Calculated properties

Within PBEsol+DMFT, Ru3Ni (space group Cmmm) (at the lattice parameters of Fe3Ni) is found to have an electronic specific heat coefficient of 18.868 mJ/(mol K²).

CaCuAs2O7 (space group P21/c) was studied in r2SCAN, where its Cv (T = 50 K) equals 34 J/(mol K), its Cv (T = 100 K) equals 91 J/(mol K), its Cv (T = 200 K) equals 163 J/(mol K), its Cv (T = 298 K) equals 201 J/(mol K), its Cv (T = 600 K) equals 249 J/(mol K) and its Cv (T = 1000 K) equals 264 J/(mol K).

TmSc2Cu (space group Pnma) was studied in r2SCAN, where its formation energy relative to the convex hull equals 36 meV atom⁻¹, its DOS(EF) equals 0.79 per eV per atom, its bare Sommerfeld coefficient equals 7.48 mJ/(mol K²) and its volumetric mass density equals 5.97 g/cc.

MgRu2Te5 (space group Pmn2_1) was studied in PET-MAD, harmonic, at constant volume, on a structure that the potential relaxed and DFT didn't, where its harmonic phonon heat capacity at 298 K calculated with a machine-learned potential equals 190.4 J/(mol K).

Within a learned potential, harmonic, on a structure that the potential relaxed and DFT didn't, Zr3Be3Si2B (space group P-62m) is found to have an upper edge divided by lower edge of the lowest-frequency gap in the phonon spectrum computed with a machine-learning force field (1 without a gap) of 1.23, a MLIP zero-point energy E_ZPE of 70.3 meV atom⁻¹ and a MLIP vibrational entropy S_vib at 298 K of 153.9 J/(mol K).

Within LDA, SiTe2 (space group I-42d) (remark: doubtful: it relaxed to a cell whose proportions differ from the given one's by over 8%) is found to have a minimum optical phonon frequency ω_min at the Γ point (imaginary modes negative) of 41.24 cm-1, an average linear thermal expansion coefficient at 300 K of 22.31 ×10⁻⁶ K⁻¹, a Grüneisen parameter at 300 K of 0.580, an isobaric heat capacity at 300 K of 69.96 J/(mol K) and a standard entropy at 298.15 K of 122.49 J/(mol K).

ZrRuFeSn (space group F-43m) was studied in PBEsol+DMFT, where its electronic specific heat coefficient equals 1.128 mJ/(mol K²).

Within r2SCAN+rVV10, Y5BiSb4 (space group R-3m) is found to have a formation energy relative to the convex hull of 0.0 meV atom⁻¹, an E_coh per atom of 4.90 eV atom⁻¹, a DOS(EF) of 0.12 per eV per atom, a bare Sommerfeld coefficient of 2.9 mJ/(mol K²), a volumetric mass density of 6.34 g/cc and a heat of formation with spin-orbit effects included of -1.352 eV atom⁻¹.